Computed values

Co4 In1 O8 (Cm)
functional: HSE06
computed direct gap Eg^dir: 2.04 eV

C19H11Cl2MnN3 (P-1)
functional: HSE06
computed direct gap Eg^dir: 2.59 eV